crystal & space group & functional & result \\
\hline
LaBeFeO$_{4}$ & P6$_{3}$, no. 173 & r²SCAN+U & conventional cell volume 177.1 Å³; number of atoms in the cell 14; volume per atom 12.65 Å³ \\
Li$_{3}$TaTe$_{4}$ & P$\bar{4}$3m, no. 215 & DFT (r2SCAN) & conventional cell volume 292.7 Å³; number of formula units Z 1 \\
Y$_{6}$Ag$_{5}$Bi & Immm, no. 71 & DFT (r2SCAN) & conventional cell volume (Z = 2) 594.0 Å³ \\
NbV$_{2}$Si & Ama2, no. 40 & hybrid DFT (HSE06) & conventional cell volume 222.8 Å³; number of atoms in the cell 16 \\
GdFeSc$_{30}$Te$_{16}$S$_{32}$ & Pmm2, no. 25 & r²SCAN+rVV10 & conventional cell volume 1990 Å³; number of atoms in the cell 80; volume per atom 24.87 Å³ \\
Ta$_{2}$WB$_{2}$ & P4/mbm, no. 127 & DFT-PBEsol & conventional cell volume 120.1 Å³; number of atoms in the cell 10 \\
Be$_{2}$AlSi$_{3}$O$_{5}$N$_{3}$ & Pm, no. 6 & DFT (r2SCAN) & conventional cell volume (14 atoms) 137.6 Å³ \\
Sc3Rh4Cu & R-3m & DFT (r2SCAN) & conventional cell volume (hexagonal axes, 24 atoms) 370.3 Å³ \\